DFT results

BaMn₂AmO₅ (P4/mmm, no. 123) was studied in r²SCAN+U, where its magnetic moment at the Am site equals 5.51 Bohr magnetons.
Within r²SCAN+U, TlLa₂NiO₆ (P2₁/c, no. 14) is found to have a magnetic moment at the Ni site of 1.07 Bohr magnetons.
Within r²SCAN+U, Li₂MgFeF₆ (P1, no. 1) is found to have a magnetic moment at the Fe site of 3.44 Bohr magnetons.
Within r2SCAN, La₃Sc₂Ge₃ (P6₃/mcm, no. 193) is found to have a magnetic moment at the La site of 0.17 Bohr magnetons, a magnetic moment at the Sc site of 0.43 Bohr magnetons and a magnetic moment at the Ge site of -0.06 Bohr magnetons.